Simulation summary

| Formula | Symmetry | Functional | Result | expt. |
|---|---|---|---|---|
| cubic O3SrTi | - | r²SCAN | crystallographic density Dx 5.11 g/cm^3; formation energy ΔEcp relative to the most competing phases -46 meV/atom; cohesive energy (E_coh) 6.45 eV per atom | density 5.13 g/cm³ (isometric, single crystal) |
| ordered K0.4Li0.6I | Immm | r²SCAN+rVV10 | crystallographic density Dx 3.52 g/cm^3; cohesive energy (E_coh) 2.82 eV per atom | - |